Within HSE06, CaFeOSe (Pnma) is found to have a Λ$_{50}$ at 300 K (phonon BTE, HSE06) of 55.7 nm and a fraction of the scattering of heat-carrying phonons arising from four-phonon (4ph) processes in an HSE06 Boltzmann transport calculation at 300 K of 8.0 %.